DFT results

Q: What does PBEsol give for NbCo5 (space group Cmmm)?
A: The total spin moment is 4.67 μB/formula unit.

Q: What does r2SCAN give for Ta₃Au₂C₂ (space group No. 166)?
A: The total spin moment is 0.00 μB/formula unit.

Task: estimate the r2SCAN+U result for Sr₂MnZrO₆ (space group No. 225).
Answer: total spin moment 0.00 μB/formula unit

Task: estimate the r2SCAN+U result for Sr₃Nb₂MoO₉ (space group No. 164).
Answer: total spin moment 2.00 μB/formula unit

Task: estimate the r2SCAN+rVV10 result for Al3SiTe2 (space group R3m).
Answer: total spin moment 0.00 μB/formula unit

Task: estimate the r2SCAN result for NiSi₁₅(CN₂)₈N₁₆ (space group No. 1) (remark: the magnetic order is undecided).
Answer: total spin moment 0.00 μB/formula unit

Q: What does r2SCAN+rVV10 give for CsKNpS₃ (space group No. 15)?
A: The total spin moment is 3.0 μB/formula unit.

Q: What does LDA give for Fe₄Co (space group No. 139)?
A: The total spin moment is 11.00 μB/formula unit.

Q: What does PBE give for PdCo₂IrGe₂ (space group No. 187) (remark: another spin order may be lower)?
A: The total spin moment is 2.28 μB/formula unit.

Task: estimate the HSE06 result for BiScS₃ (space group No. 161).
Answer: total spin moment 0.00 μB/formula unit

Task: estimate the r2SCAN+rVV10 result for C10H12CuN4O4 (space group P21/c).
Answer: total spin moment 0.00 μB/formula unit

Task: estimate the TPSS result for VZn₃ (space group No. 194) (remark: another spin order may be lower).
Answer: total spin moment 0.97 μB/formula unit